{"compound": "Ti3Nd2O9", "space_group": "C2/m", "method": "r2SCAN, of the electrons alone, at long wavelengths", "real part of the refractive index": 2.378, "birefringence Δn": 0.022}
{"compound": "Be2LiKSb2", "space_group": "P-3m1", "system": "temperature: 300, grain: 50", "method": "Boltzmann equation in PET-MAD, on a structure that the potential relaxed and DFT didn't", "isotropic average of the lattice thermal conductivity κl at room temperature from MLP-based BTE calculations [W/m-K]": 4.71, "lattice thermal conductivity along the most conductive direction at room temperature from the Boltzmann transport equation with a machine-learned potential [W/m-K]": 6.46, "lattice contribution to the thermal conductivity at room temperature, minimized over direction (Boltzmann equation, ML interatomic potential) [W/m-K]": 1.22, "MLIP-based Boltzmann-transport lattice thermal conductivity anisotropy (highest/lowest direction) at room temperature": 5.30, "mean lattice contribution to the thermal conductivity at room temperature with all elements monoisotopic (Boltzmann equation, machine-learnt potential) [W/m-K]": 4.78, "mean relative phonon linewidth at room temperature (BTE, machine-learning potential) [%]": 3.4}
{"compound": "ScTiSi", "space_group": "P4/nmm", "method": "PBE", "ρ [g cm⁻³]": 3.68, "E_coh [eV atom⁻¹]": 5.35, "total DOS at the Fermi energy [per eV per atom]": 0.82}
{"compound": "(100) zirconia surface", "space_group": "P42/nmc", "system": "film thickness 7.2 Å", "measured": "ZrO2 (phase not stated): surface electron affinity = 2.07 eV", "method": "PBE", "surface electron affinity χ [eV]": 2.37}